At the DFT (r2SCAN) level, MgPd2 (space group C2/m) shows a unit cell volume of 184.4 Å³ and a number of atoms in the cell of 12.
At the r²SCAN+rVV10 level, C12H14Cr2N2O7 (space group P2_1) shows a volume of the conventional unit cell (74 atoms) of 725.2 Å³ and a volume per atom of 9.800 Å³.
At the hybrid DFT (HSE06) level, GeSi8C (space group R3m) shows a volume of the conventional unit cell (hexagonal axes) of 550.6 Å³, a number of formula units Z of 3 and a volume per atom of 18.35 Å³.
At the PBE+D3(BJ) level, rocksalt BaO shows a unit-cell volume of 171.5 Å³ and a number of formula units Z of 4.
At the PBE0-1/3 level, KBr2 (space group C2/m) shows a unit cell volume of 509.7 Å³ and a number of atoms in the cell of 12.
At the DFT (r2SCAN) level, LaRh2P2 (space group P4/nmm) shows a unit cell volume of 169.5 Å³, a number of formula units Z of 2 and a volume per atom of 16.95 Å³.
According to rev-vdW-DF2, Ge2VSbSe5 (space group P3m1) has a cell volume V (9 atoms) of 206.8 Å³ and a volume per atom of 22.98 Å³.
According to HSE03, HfTaSi (space group P4/mbm) has a conventional cell volume (12 atoms) of 206.5 Å³.
According to r²SCAN+rVV10, BaBiO2I (space group P4/nmm) has a unit cell volume (10 atoms) of 238.8 Å³ and a volume per atom of 23.88 Å³.
According to DFT (LDA), Pb4SSeTe2 (space group P2/m) has a unit cell volume of 230.2 Å³ and a number of formula units Z of 1.
According to DFT (r2SCAN), Si3CSe8 (space group C2) has a unit cell volume (Z = 2) of 707.9 Å³.
At the MACE-MPA-0 (machine-learned potential) level, SrIn2O4 (space group C2) shows a cell volume (28 atoms) of 447.8 Å³.
According to hybrid DFT (HSE06), Cs5F4Cl (space group C2/m) has a unit cell volume (Z = 2) of 619.7 Å³ and a volume per atom of 30.99 Å³.
At the DFT-PBEsol level, Ti4MoTe4 (space group I4/m) shows a unit-cell volume of 368.3 Å³, a number of formula units Z of 2 and a volume per atom of 20.46 Å³.
According to BEEF-vdW, WSnS2Se2 (space group P-3m1) has a conventional cell volume (6 atoms) of 145.0 Å³.
At the vdW-DF2 level, Zr3PdPt2Zn3In3 (space group Imm2) shows a cell volume V of 478.6 Å³ and a number of formula units Z of 2.